Simulation summary

r2SCAN gives hexagonal NbSn (P6/mmm, No. 191) a net magnetic moment of 0.00 μB per atom.
r2SCAN with HSE06 band edges gives the V_Mo defect in orthorhombic YMoB4 (Pbam, No. 55) (growth conditions giving the lowest defect formation energy) (remark: further charges may be stable) a formation energy with Fermi level at valence band top (charge -1) of 4.04 eV, a formation energy with Fermi level at valence band top (charge -2) of 4.14 eV, a formation energy with Fermi level at valence band top (charge -3) of 4.84 eV and a formation energy with Fermi level at valence band top (charge -4) of 6.01 eV.
r2SCAN predicts that tetragonal Zr6CoCu (I4/mmm, No. 139) has a formation energy of -0.10 eV per atom.
HSE06 gives monoclinic NaSb2F7·H2O (P21/c, No. 14) a calculated least direct gap of 5.88 eV, a calculated band gap with spin-orbit coupling of 5.85 eV and a calculated least direct gap with spin-orbit coupling of 5.85 eV.
r2SCAN predicts that rhombohedral Fe3In2S2 (R-3m, No. 166) has an electrons per atom (filled shells, Fe 3d) of 6.7, a band centre from the Fermi level (filled shells, Fe 3d) of -2.88 eV, an electrons per atom (filled shells, In 5s) of 1.4, a band centre from the Fermi level (filled shells, In 5s) of -5.50 eV, an electrons per atom (filled shells, In 5p) of 2.0 and a band centre from the Fermi level (filled shells, In 5p) of -3.51 eV.
r2SCAN gives double perovskite La2ZnIrO6 a hole mass (along b) of 2.7 m_e, a hole mass (at 7° from a) of 4.9 m_e and a hole mass (at 7° from the normal to the ab plane) of 12 m_e.
r2SCAN+SOC predicts that a tetragonal RbIn4I5(1 1 0) slab (I4/m, No. 87) (7.7-Å-thick slab) has a surface energy of 0.09 J/m².
r2SCAN with HSE06 band edges gives the Al_i defect in rhombohedral ordered Ga0.25Al1.75O3 (R-3, No. 148) (growth conditions giving the lowest defect formation energy) a formation energy with Fermi level at valence band top (charge +3) of -6.40 eV.
r2SCAN+SOC gives monoclinic Pd7Sn3 (C2/m, No. 12) ((001) in-plane biaxial strain of +2%) a calculated band gap of 0.00 eV.
r2SCAN gives orthorhombic Ce2Ru2Al (Cmce, No. 64) a magnetisation of 0.049 T and a spin polarisation at Fermi level of 2 %.
r2SCAN+rVV10 predicts that Rb3Ge2Br7 (P21/c) has an electron density of states mass of 2.9 m_e, an effective density of conduction states at 300 K of 1.3e+20 per cm³, a distance to the next conduction band of 0.00 eV, a hole mass of 3.5 m_e, a hole density of states mass of 4.3 m_e and an effective density of valence states at 300 K of 2.2e+20 per cm³.
HSE06 predicts that rhombohedral Ba4CaTiNb2O12 (R-3m, No. 166) has a calculated band gap of 3.86 eV.
r2SCAN+rVV10 predicts that monoclinic Ba6Pd2Au (C2/m, No. 12) has an elastic constant (C46) of 1.7 GPa.
HSE06 predicts that Sr3CuAg2As3 (R32) (at 4 GPa) has a lowest optical phonon at the zone centre (negative if imaginary) of 70.42 cm⁻¹.
PBEsol predicts that a tetragonal Tl2CdGeSe4(0 0 1) slab (I-42m, No. 121) (13.4-Å-thick slab) has a surface energy of 0.73 J/m².
HSE06 predicts that orthorhombic Gd2GeO5 (Pnma, No. 62) has a calculated band gap of 5.14 eV.
r2SCAN+rVV10 with HSE06 band edges gives R-3m As(0001) on Fm-3m ZrO2(111) (remark: this method failed a lab check: a barrier's change between two metals on one substrate) an electron barrier of 1.81 eV and a hole barrier of 3.19 eV.
r2SCAN predicts that Mg3CaO4 (Cmmm) has a lowest optical phonon at the zone centre (negative if imaginary) of 208.2 cm⁻¹.
r2SCAN gives CrMnRuSi (F-43m) a permittivity at 633 nm (ε1) of 14 and a permittivity at 633 nm (ε2) of 20.
r2SCAN predicts that trigonal BiGaV2O8 (P-3m1, No. 164) has a hole mass (in the ab plane) of 7.9 m_e and a hole mass (along c) of 0.74 m_e.
r2SCAN with HSE06 band edges gives the Li_Sr defect in monoclinic SrSi7N10 (Pc, No. 7) (remark: further charges may be stable) a unpaired electrons (charge 0) of 1 and a unpaired electrons (charge -1) of 0.00.
r2SCAN+rVV10 gives Ba2Ca2BiSbN (I4mm) an absorption of a small sphere in water (400 to 700 nm) of 7.7 μm²/μm³ and an absorption of a small sphere in water (700 to 1350 nm) of 13 μm²/μm³.
r2SCAN+rVV10 gives rhombohedral BaZn3Sb3 (R-3, No. 148) a reflectance (450 nm) of 37 %, a reflectance (550 nm) of 36 %, a reflectance (633 nm) of 32 % and a reflectance (650 nm) of 32 %.
r2SCAN+rVV10 with HSE06 band edges predicts that Bi(01-12) [R-3m] on top of Ga2O3(0001) [R-3c] (remark: this method failed a lab check: a barrier's change between two metals on one substrate) has an electron barrier of 1.48 eV and a hole barrier of 3.15 eV.